DFT results

Task: estimate the r2SCAN+rVV10 result for the neutral Pd vacancy in rhombohedral Ti4Co3Pd intermetallic [R-3m, #166] (32 atoms/cell) (remark: doubtful).
Answer: net spin moment of the cell 8.167 μB

Task: estimate the PBEsol result for the neutral H vacancy (site 1 of 2) in orthorhombic Li2H4O2BrI [Pmm2, #25] (40 atoms/cell).
Answer: net spin moment of the cell 1 μB and largest spin moment on one atom 0.342 μB

Task: estimate the PBEsol result for the neutral Se vacancy (site 2 of 4) in monoclinic rubidium chromium tin selenide RbCrSnSe4 [Pm, #6] (28 atoms/cell).
Answer: net spin moment of the cell 10 μB and largest spin moment on one atom 2.751 μB

Task: estimate the TASK result for Ru substituting for Ga in chalcopyrite AgGaSe2 [I-42d] (1 in 10).
Answer: net spin moment of the cell 1 μB and largest spin moment on one atom 0.818 μB

Task: estimate the PBEsol result for a Bi-for-Se substitution (site 1 of 2) in monoclinic HfZr3S6Se2 [Cm, #8] (12.5% Bi substitution) (remark: doubtful: the moment doesn't fit the electron count, so bands are partly filled on this k-mesh).
Answer: net spin moment of the cell 0.656 μB and largest spin moment on one atom 0.252 μB

Q: What does WC give for a Ta-for-Zr substitution in cubic barium zirconium palladium oxide Ba2ZrPdO6 [Fm-3m, #225] (substituted fraction x = 1/4) (remark: doubtful)?
A: The net spin moment of the cell is 0.107 μB and the largest spin moment on one atom is 0.023 μB.

Task: estimate the r2SCAN result for neutral Li in an interstitial position in triclinic hafnium titanium oxide HfTi2O6 [P1, #1] (36 atoms/cell).
Answer: net spin moment of the cell 1 μB and largest spin moment on one atom 0.328 μB